MAX-phase V2GeC
functional: OFR2
remark: the same as without the splitting, since it is a metal in OFR2
highest Γ-point phonon frequency including LO-TO splitting: 666 cm-1